rhombohedral Pt-Co-Pd compound PtCoPd6 in R-3m was studied in PET-OMat-S (machine-learned potential), where its unit cell volume (hexagonal axes, Z = 3) equals 361.2 Å³. monoclinic K3CdB5O10 in P2_1/c was studied in r2SCAN0, where its unit cell volume equals 1012 Å³ and its number of atoms in the cell equals 76.